Task: estimate the G₀W₀@r2SCAN (with r2SCAN's spin-orbit coupling added) result for scheelite-type strontium molybdate.
Answer: calculated offset of the smallest direct gap above the band gap in G0W0 with SOC 0.00 eV